Simulation summary

| Crystal | Symmetry | System | Theory | Remark | Result |
|---|---|---|---|---|---|
| barium gold arsenide Ba2AuAs | Fm-3m, cubic | - | r2SCAN + SOC | The undoped crystal's own electrons and holes change the coefficient by 10 μV/K or more up to 10¹⁸ per cm³ at 600 K and up to 10¹⁹ at 900 K, and the second set's often at heavier doping and lower temperature too. Those values hang on the gap, and on giving electrons and holes the same relaxation time. r2SCAN usually makes a gap too narrow. HSE06 gives these bands a gap of 0.86 eV | Seebeck coefficient at zero doping and T = 600 K -237 μV/K; Seebeck coefficient at zero doping and T = 900 K -149 μV/K |
| LaNi2Sn2 intermetallic | I4/mmm, tetragonal | - | r2SCAN meta-GGA | - | unscreened Drude ħω_p 4.61 eV; lowest principal unscreened plasma frequency 4.30 eV; energy of the lowest plasmon mode 12.96 eV; solar energy absorption of an opaque layer 49 %; T_lum (film thickness 10 nm) 36 %; hyperbolic bandwidth 0.00 eV |
| WS2 | P63/mmc | Al migration by the interstitial mechanism, bulk 2H, charge +1 | HSE06 hybrid DFT | r2SCAN's barrier changed by -0.12 eV from the smaller supercell to the larger, so it may not be converged in the cell's size | migration barrier in the (0 0 1) plane 1.39 eV |
| Zr5C4N | R-3m | - | r2SCAN meta-GGA | - | √⟨u²⟩ per Cartesian component for Zr at 298 K 0.050 Å; √⟨u²⟩ per Cartesian component for C at 298 K 0.060 Å; √⟨u²⟩ per Cartesian component for N at 298 K 0.064 Å |
| Hf2BiP | R3m | - | r2SCAN meta-GGA | - | bismuth electric field gradient (Vzz) -5.09 ×10²¹ V/m²; bismuth electric field gradient (EFG) asymmetry parameter 0.00; Bi NQCC (absolute value) 52.0 MHz; highest ν_NQR(Bi) 8.66 MHz; phosphorus electric field gradient (Vzz) -0.15 ×10²¹ V/m²; phosphorus electric field gradient (EFG) asymmetry parameter 0.00 |
| Cd2ZnSeTe2 | I-4m2 | - | PET-MAD-S 1.6 (machine-learned potential) | without LO-TO splitting | top zone-centre optical mode 188 cm^-1 |
| barium strontium zinc phosphide BaSrZnP2 | Cmc21, orthorhombic | positive charge carriers (holes) | r2SCAN + SOC | The undoped crystal's own electrons and holes change the coefficient by 10 μV/K or more up to 10¹⁸ per cm³ at 900 K, and the second set's often at heavier doping and lower temperature too. Those values hang on the gap, and on giving electrons and holes the same relaxation time. r2SCAN usually makes a gap too narrow. HSE06 gives these bands a gap of 1.28 eV | thermopower S with 1e+18 carriers/cm³ at 600 K 555 μV/K; thermopower S with 1e+19 carriers/cm³ at 600 K 361 μV/K; thermopower S with 1e+20 carriers/cm³ at 600 K 196 μV/K; thermopower S with 1e+21 carriers/cm³ at 600 K 85 μV/K |
| Sr2CaAl intermetallic | P4mm, tetragonal | - | HSE06 hybrid DFT | - | c33 27.59 GPa; c44 17.05 GPa; Voigt-Reuss-Hill Poisson ratio ν_VRH 0.217; longitudinal wave velocity of the polycrystalline aggregate 3.874 km s⁻¹; shear sound speed (polycrystalline) 2.330 km s⁻¹; elastic Debye temperature θD 224.0 K |
| Ru2PtNi intermetallic | P4mm, tetragonal | - | r2SCAN meta-GGA | - | lattice parameter a 2.678 Å; c lattice constant 7.391 Å; ρ_calc 14.28 g/cm^3; average distance from each atom to its closest neighbor 2.603 Å |
| Na2ThGeSe4 | P2/m, monoclinic | - | r2SCAN+rVV10 shifted to the HSE06 gap | - | computed energy difference ΔE (absorption onset minus band gap) 0.78 eV; photon energy hν at the 10 per micron onset of direct absorption 3.01 eV; direct optical absorption coefficient α at λ = 589 nm 0.00 per μm; ideal solar cell efficiency for a 0.5 μm thick absorber with direct absorption only 7.5 % |
| Sn6PTe3Se2 | C2/m, monoclinic | - | r2SCAN+rVV10 | - | interband imaginary permittivity ε″ at 3 eV 18; interband imaginary permittivity ε″ at 5 eV 3.7 |
| scandium hafnium cobalt silicide ScHfCoSi2 | C2/m, monoclinic | - | r2SCAN meta-GGA | - | computed band gap with SOC 0.00 eV |